formula	symmetry	theory	result
LaTi2O5	Pmmn	r²SCAN	conventional cell volume 215.7 Å³; number of formula units Z 2
Be₂Mn₂Th	I4/mmm	r²SCAN	conventional cell volume 163.6 Å³; number of formula units Z 2
HfTiSiGe	Pmmm	PBEsol	conventional cell volume 64.97 Å³; number of atoms in the cell 4
AlHf₆C₇	R-3m	r²SCAN	conventional cell volume (hexagonal axes, 42 atoms) 508.4 Å³; volume per atom 12.10 Å³
Cu₃W	P2₁	r²SCAN	conventional cell volume 612.5 Å³; number of atoms in the cell 48
HfZrCN	R3m	r2SCAN+SOC	conventional cell volume (hexagonal axes, 12 atoms) 147.7 Å³
Li3Mg	Fm-3m	PBE	conventional cell volume 323.8 Å³; number of formula units Z 4
BaSi₂As₂Te₂	Cccm	r²SCAN	conventional cell volume 898.2 Å³; number of formula units Z 4; volume per atom 32.08 Å³
RuOsTa₆	P4/mmm	LAK	conventional cell volume (Z = 1) 140.5 Å³
Cu2O	P43212	SevenNet-0 (machine-learned potential)	conventional cell volume 152.7 Å³; number of atoms in the cell 12; volume per atom 12.72 Å³
cubic CsSnCl3	Pm-3m	BLYP	conventional cell volume (Z = 1) 189.9 Å³; volume per atom 37.98 Å³
In5AlN3P3	P3m1	MS-B86bl	conventional cell volume 237.8 Å³; number of formula units Z 1
Cu3VO4	I-42m	r2SCAN+rVV10	conventional cell volume (Z = 2) 181.3 Å³
Ba₂GeO₄ (dibarium germanate)	I4/mmm	PBEsol	conventional cell volume 204.4 Å³; number of formula units Z 2
NbPtS4	P2/m	PBE+D3(BJ)	conventional cell volume (Z = 1) 112.8 Å³
VCuRb₂S₄	Fddd	MS2	conventional cell volume (Z = 8) 1711 Å³; volume per atom 26.73 Å³
Al₂Ca₃Te₆	R3	PBEsol	conventional cell volume (hexagonal axes, 33 atoms) 1207 Å³
Pb₂CdS₃	Immm	CAM-B3LYP	conventional cell volume 300.9 Å³; number of atoms in the cell 12
B₂NAs	Pmn2₁	optPBE-vdW	conventional cell volume 78.57 Å³; number of atoms in the cell 8
MoTaCN	R3m	PBE	conventional cell volume (hexagonal axes, Z = 3) 130.3 Å³
Fe₂SiS₄ (iron thiosilicate)	Pnma	r²SCAN	conventional cell volume (Z = 4) 509.6 Å³
Mo₂ZrHfSi₂	Cm	r²SCAN	conventional cell volume 197.8 Å³; number of atoms in the cell 12; volume per atom 16.48 Å³
wurtzite indium monoantimonide	-	r²SCAN	conventional cell volume 140.9 Å³; number of atoms in the cell 4
VNb₃C₂N₂	Pmm2	PBEsol	conventional cell volume (8 atoms) 82.65 Å³